Ti4V3 (P2_1/m, No. 11) | DFT-PBEsol | cell volume (Z = 2) 209.9 Å³
CaMn2Se4 (Fd-3m) | MACE-MPA-0 (machine-learned potential) | cell volume 1409 Å³ | number of atoms in the cell 56 | volume per atom 25.16 Å³
Nd2Zn4Sb2As3 (R-3m) | DFT-r2SCAN | cell volume (hexagonal axes) 813.8 Å³ | number of atoms in the cell 33
HfTiPd (Pnma) | SevenNet-0 (machine-learned potential) | cell volume (12 atoms) 222.7 Å³
BaHfSi3O9 (P-6c2) | DFT-r2SCAN | cell volume 396.6 Å³ | number of formula units Z 2 | volume per atom 14.17 Å³
MgCdMo2N4 (P-3m1) | DFT-PBEsol | cell volume 83.72 Å³ | number of atoms in the cell 8
MgSc2Se2Te2 (C2, No. 5) | DFT-r2SCAN | cell volume (Z = 2) 468.8 Å³ | volume per atom 33.49 Å³
Ta2TiCN2 (P-6m2) | PET-MAD-S 1.6 (machine-learned potential) | cell volume 63.61 Å³ | number of formula units Z 1